Calculated properties

Crystal & Space group & experimental value & Functional & Remark & Enthalpy of formation [eV/atom] \\
\hline
Cs₂CeI₄Cl₂ & No. 12 & - & r2SCAN+rVV10 & - & -1.9 \\
Cs₂TeBrClF₄ & No. 2 & - & r2SCAN meta-GGA & - & -2.2 \\
Nb₃O₇F & No. 8 & - & r2SCAN meta-GGA & - & -3.0 \\
ditungsten nitride (W₂N) & No. 59 & W2N (Fm-3m): formation enthalpy = -17 kcal/mol (298 K) & MS-B86bl & - & 0.0 \\
Rh₄Pd₅Ge₄ & No. 87 & - & r2SCAN meta-GGA & - & -0.4 \\
C₁₈H₂₂N₄O₄ & No. 2 & - & r2SCAN+rVV10 & - & -0.2 \\
TaBr₂Cl₂ & No. 71 & - & r2SCAN+rVV10 & - & -1.4 \\
BaVAsO₆ & No. 149 & - & vdW-DF & doubtful: it includes the strain energy of another functional's geometry & -2.1 \\
NbAuZn & I4mm & - & r2SCAN meta-GGA & - & -0.2 \\
La6RuRh2Pd & R3 & - & r2SCAN meta-GGA & - & -0.6 \\
K₂PdVS₄ & No. 70 & - & r2SCAN+rVV10 & - & -1.1 \\
CsRbCdZn2O4 & Cm & - & TPSS & doubtful: it includes the strain energy of another functional's geometry & -1.3 \\
Cu₂SnP & No. 59 & - & r2SCAN meta-GGA & - & 0.0 \\
Ti₄GaGeN₂ & No. 187 & - & r2SCAN meta-GGA & - & -1.3 \\
CdSn₂I₆ & No. 12 & - & r2SCAN+rVV10 & - & -0.8 \\
FeAuSb₄ & No. 14 & - & r2SCAN meta-GGA & - & 0.0 \\